1. copper gallium telluride (CuGaTe2) (R3m): r2SCAN+rVV10 vibrational free energy (50 K) 23 meV/atom, vibrational free energy (100 K) 16 meV/atom, vibrational free energy (298 K) -47 meV/atom, vibrational free energy (600 K) -205 meV/atom, vibrational free energy (1000 K) -475 meV/atom